First-principles data

Task: estimate the r2SCAN result for Hf₂TaN₄ (C2/m, #12).
Answer: theoretical density 11.37 g/cm3, energy relative to competing phases 13 meV atom⁻¹, cohesive energy of the solid 7.36 eV atom⁻¹ and electronic density of states at the Fermi level N(E_F) 0.15 per eV per atom

Task: estimate the PBE result for TiTaP (P6̄2m, #189).
Answer: heat of formation -0.82 eV atom⁻¹

Q: What does r2SCAN give for CuBe₂BS₄ (I4̄, #82)?
A: The heat of formation is -0.80 eV atom⁻¹.

Task: estimate the r2SCAN result for Ti5(CN2)N5 (Pmmm).
Answer: theoretical density 4.05 g/cm3, energy relative to competing phases 57 meV atom⁻¹, cohesive energy of the solid 6.41 eV atom⁻¹ and electronic density of states at the Fermi level N(E_F) 0.27 per eV per atom

Q: What does r²SCAN+rVV10 give for Rb₃Sn₂O₃Br (P3̄m1, #164)?
A: The theoretical density is 4.44 g/cm3, the energy relative to competing phases is 7 meV atom⁻¹ and the cohesive energy of the solid is 3.83 eV atom⁻¹.

Q: What does PBEsol give for hafnium diselenide (P2₁/c, #14)?
A: The G_VRH is 34.91 GPa, the Young's modulus E in the Hill approximation is 87.29 GPa, the VRH Poisson's ratio is 0.250, the isotropic aggregate V_P is 3.541 km/s and the v_t (polycrystal) is 2.043 km/s.

Task: estimate the PBE result for wurtzite MgSe (P63mc).
Answer: cell volume per atom 26.9 Å^3/atom

Task: estimate the PBEsol result for α-MoB2 (P6/mmm) (at 5 GPa).
Answer: lowest ω_opt(Γ) (< 0 if imaginary) 306.1 cm-1

Q: What does r2SCAN give for MnNbO₄ (I4₁md, #109)?
A: The highest magnetic moment on any atom is 3.29 Bohr magnetons, the J_s is 0.70 T and the energy change from FM to the most stable non-FM ordering is 18 meV per magnetic atom.

Q: What does PBEsol give for CaRu3B2 (P6/mmm)?
A: The magnetic moment is 0.00 μB/atom.

Task: estimate the r²SCAN+rVV10 result for ZnAlSbSe (Pmm2, #25).
Answer: heat of formation -0.46 eV atom⁻¹

Q: What does HSE06 give for Rb2LiAgPo2 (P-4m2)?
A: The theoretical electronic band gap is 1.33 eV.